Formula, Symmetry, System, Functional, Result
Al2 B1 Ga1 N4, "I-4, No. 82", at p = 9 GPa, PBEsol on HSE06 bands with spin–orbit coupling, isotropic average of the electron mobility at T = 300 K 561.7 cm2/V·s; basal-plane electron mobility at 300 K 628.1 cm2/V·s; c-axis electron mobility at 300 K 428.9 cm2/V·s; direction-averaged hole drift mobility at 300 K 80.68 cm2/V·s; hole mobility in the ab plane at 300 K 80.72 cm2/V·s
Al1 As1 B1 N1, "R3m, No. 160", ε_biax = -2% in the (11-20) plane, PBEsol on HSE06 bands with spin–orbit coupling, "isotropic average of the electron mobility at T = 300 K 449.6 cm2/V·s; average electron mobility in the strained plane at 300 K 442.9 cm2/V·s; μn (300 K, normal to strain plane) 463.0 cm2/V·s"